Simulation summary

Q: What does r2SCAN give for La3ZnAl3Ge2 in P-62m?
A: The plasma energy is 2.17 eV, the v_F,rms is 3.62 ×10⁵ m/s, the product of electrical resistivity ρ and carrier mean free path λ is 42.0 ×10⁻¹⁶ Ω m², the minimum plasma frequency is 2.01 eV, the largest principal plasma frequency is 2.25 eV and the ρ × λ (best axis) is 37.9 ×10⁻¹⁶ Ω m².

Q: What does HSE06 with spin–orbit coupling give for Sb2 Si1 Te4 in R-3m?
A: The undoped conductivity σ along lattice vector a divided by scattering time τ at 600 K is 0.99 ×10¹⁸ per Ω m s, the undoped conductivity σ along lattice vector a divided by scattering time τ at 900 K is 3.9 ×10¹⁸ per Ω m s, the intrinsic σ/τ along c at 300 K is 0.0079 ×10¹⁸ per Ω m s, the intrinsic σ/τ along c at 600 K is 0.26 ×10¹⁸ per Ω m s and the intrinsic σ/τ along c at 900 K is 1.5 ×10¹⁸ per Ω m s.

Task: estimate the r2SCAN+D3(BJ) result for As1 Bi3 Se6 in R3m (+1% biaxial strain parallel to (0001)).
Answer: ε_⊥ (normal to the (0001) plane) -1.079 %

Task: estimate the PBEsol+D3(BJ) result for O6 Si2 Sn1 in C222 (ordered P2 structure with 33% unlike-atom pairs) (remark: doubtful: it includes the strain energy of another functional's geometry).
Answer: E_f -2.3 eV per atom

Task: estimate the HSE06 result for the Ga_Cd defect in Bi2 Cd1 in I4_122 (1/8 substitution).
Answer: density of states N(E) averaged over approximately E_F ± 0.4 eV 0.131 states/eV per atom

Q: What does r2SCAN with spin–orbit coupling give for Al1 Ba3 Sb3 in Cmce (remark: The undoped crystal's own electrons and holes change the coefficient by 10 μV/K or more up to 10¹⁸ per cm³ at 600 K and up to 10¹⁹ at 900 K, and the second set's often at heavier doping and lower temperature too. Those values hang on the gap, and on giving electrons and holes the same relaxation time. r2SCAN usually makes a gap too narrow. HSE06 gives these bands a gap of 0.80 eV)?
A: The intrinsic σ/τ at 300 K is 8e-06 ×10¹⁸ per Ω m s, the intrinsic σ/τ at 600 K is 0.010 ×10¹⁸ per Ω m s and the intrinsic σ/τ at 900 K is 0.14 ×10¹⁸ per Ω m s.

Q: What does r2SCAN with spin–orbit coupling give for Ag2 Ba1 Ge1 S4 in I-42m?
A: The S_undoped(600 K) is -399 μV K⁻¹ and the S_undoped(900 K) is -286 μV K⁻¹.

Task: estimate the r2SCAN+rVV10 and r2SCAN result for As1 Ba1 Cu1 S4 in I-4.
Answer: maximum squared thickness-shear coupling factor 2.8 %, max. e31,f (clamped film) 0.30 C m⁻² and maximum harvesting FOM (e_31,f)²/(ε_0ε_r) 0.94 GPa

Task: estimate the r2SCAN result for cubic VN.
Answer: 1D u_rms(V) at 0 K 0.041 Å and 1D u_rms(N) at 0 K 0.050 Å

Q: What does r2SCAN+rVV10 give for As2S3 in C2/m?
A: The ratio of bulk to shear moduli (K/G) is 1.31, the P-wave velocity V_P is 3.68 km s⁻¹, the transverse speed of sound is 2.26 km s⁻¹, the v_m is 2.49 km s⁻¹, the Debye temp. is 266 K and the minimum lattice thermal conductivity κ_min is 0.58 W/m-K.
In experiments on As2S3 (amorphous), the longitudinal speed of sound is 2.5 km/s, the transverse speed of sound is 1.49 km/s (290 K) and the Debye temperature is 165 K (low-temperature limit).

Q: What does r2SCAN give for Al6 Cu6 In1 in Immm?
A: The unscreened Drude plasma frequency ħω_p is 6.70 eV, the lowest of the three principal unscreened plasma energies is 6.58 eV, the lowest plasmon energy is 15.00 eV, the −ε_1/ε_2 at 633 nm is 0.58, the α_s (opaque sample) is 22 % and the fraction of daylight transmitted by a 10-nm-thick film is 14 %.

Task: estimate the HSE06 result for the Pr_Cd defect in ordered Mg0.25Cd0.5Zn0.25Se in I-4 (2c position, (x, y, z) = (0, 0.5, 0.25)) (remark: further charges may be stable; 4f levels left out).
Answer: (0/+) donor level above the valence band 2.20 eV and (0/+) donor level below the conduction band 0.03 eV

Q: What does HSE06 with spin–orbit coupling give for electrons in Ag2CdSiSe2S2 in C2?
A: The Seebeck coefficient α for a doping density of 1e+18/cm³ at 900 K is -426 μV K⁻¹, the Seebeck coefficient α for a doping density of 1e+19/cm³ at 900 K is -235 μV K⁻¹ and the Seebeck coefficient α for a doping density of 1e+20/cm³ at 900 K is -86 μV K⁻¹.

Q: What does PET-OMAD-S (machine-learned potential) give for Mo2 Re2 Ta1 Ti1 in Imm2 (at a pressure of 20 GPa)?
A: The average volume per atom is 15 Å3/atom.

Q: What does r2SCAN with spin–orbit coupling give for mobile holes (h⁺) in C3 O9 Sc2 in I2_13 (remark: The holes are so heavy that they may hop rather than move in bands, which the calculation assumes)?
A: The Seebeck coefficient α for a doping density of 1e+18/cm³ at 900 K is 875 μV K⁻¹, the Seebeck coefficient α for a doping density of 1e+19/cm³ at 900 K is 676 μV K⁻¹, the Seebeck coefficient α for a doping density of 1e+20/cm³ at 900 K is 478 μV K⁻¹ and the Seebeck coefficient α for a doping density of 1e+21/cm³ at 900 K is 278 μV K⁻¹.

Q: What does r2SCAN give for Hg1 O6 Se2 Sr1 in R-3?
A: The electron mass m* in the basal (ab) plane is 1.4 m₀ and the electron effective mass along [001] is 3.9 m₀.